Calculated properties

hexagonal TaB2 | PBEsol | volume of the unit cell: 27.09 Å³ | number of formula units Z: 1
zincblende ScN | rSCAN | unit-cell volume (Z = 4): 115.8 Å³ | volume per atom: 14.47 Å³
Mn2Pd4InSb (P4/mmm) | r²SCAN | conventional cell volume: 131.0 Å³ | number of atoms in the cell: 8 | volume per atom: 16.38 Å³
Zr4AgCu (P4/mmm) | PBEsol | unit cell volume (Z = 1): 117.8 Å³
VPd (Pmma) | optPBE-vdW | conventional cell volume (4 atoms): 57.23 Å³ | volume per atom: 14.31 Å³
CsFeP2O7 (P21/c) | r2SCAN+U | unit-cell volume (Z = 4): 628.3 Å³
Ni3RhAg2Cu6 (I4mm) | r²SCAN | conventional cell volume (Z = 2): 297.9 Å³
Sr3Ga2SnGe (Imm2) | r²SCAN | volume of the unit cell (Z = 2): 409.1 Å³ | volume per atom: 29.22 Å³
NaAlPo2 (I4/mcm) | r²SCAN | cell volume: 509.6 Å³ | number of atoms in the cell: 16 | volume per atom: 31.85 Å³
GeSn3TeSe3 (Amm2) | r²SCAN | conventional cell volume: 447.6 Å³ | number of formula units Z: 2
Sr2Sc2O5 (Pbam) | r²SCAN | cell volume V: 258.3 Å³ | number of atoms in the cell: 18
half-Heusler ScPtSb | PBEsol | cell volume V (12 atoms): 251.6 Å³
Sc2GeTe4 (C2/m) | r²SCAN | cell volume: 419.2 Å³ | number of formula units Z: 2
WMo2S5Te (Cm) | HSE06+D3(BJ) | unit cell volume (18 atoms): 322.3 Å³
DyCuSi (P63/mmc) | MACE-MPA-0 (machine-learned potential) | unit cell volume: 111.6 Å³ | number of formula units Z: 2 | volume per atom: 18.60 Å³
Zr2NbB6 (R-3m) | rMS-RPBEl | unit-cell volume (hexagonal axes, Z = 3): 268.2 Å³
Fr8HfZrTe8 (Amm2) | PBEsol | conventional cell volume: 1842 Å³ | number of atoms in the cell: 36
LiMg2AlTeSe3 (P-3m1) | r2SCAN+rVV10 | volume of the conventional unit cell: 366.2 Å³ | number of atoms in the cell: 16 | volume per atom: 22.89 Å³
TiVO4 (I-4m2) | PBEsol | volume of the unit cell: 132.3 Å³ | number of atoms in the cell: 12
HfPtGe (P-62m) | PBEsol | cell volume (9 atoms): 149.6 Å³
ScAgZnAl (F-43m) | PBEsol+SOC | cell volume (16 atoms): 265.2 Å³
K2NiMnCl6 (P21/c) | r2SCAN+U+rVV10 | cell volume V: 460.4 Å³ | number of formula units Z: 2
La5Mn3N8 (Pmmm) | r²SCAN | volume of the conventional unit cell (16 atoms): 237.4 Å³
Fe3Co4Mn5 (Pmmm) | MACE-MPA-0 (machine-learned potential) | unit cell volume (Z = 1): 131.7 Å³ | volume per atom: 10.97 Å³
Cd(CH4N2S)2(SCN)2 (P-1) | r2SCAN+rVV10 | unit cell volume (23 atoms): 289.1 Å³
Heusler LuPd2In | r²SCAN | unit cell volume: 295.8 Å³ | number of atoms in the cell: 16
BaSr4Ti5O15 (P4/mmm) | HSE06 | unit cell volume: 299.2 Å³ | number of atoms in the cell: 25
HfNbBN (R3m) | LDA | volume of the unit cell (hexagonal axes, 12 atoms): 139.5 Å³
TiNbC2 (R-3m) | PBEsol | unit-cell volume (hexagonal axes, Z = 3): 125.6 Å³
monoclinic LaNbO4 | optPBE-vdW (remark: doubtful) | volume of the unit cell (Z = 4): 347.5 Å³
Sr2SeH2 (I4/mmm) | HSE06 | conventional cell volume: 202.4 Å³ | number of atoms in the cell: 10 | volume per atom: 20.24 Å³
RhF3 (Cmc21) | r²SCAN | volume of the unit cell (Z = 8): 424.3 Å³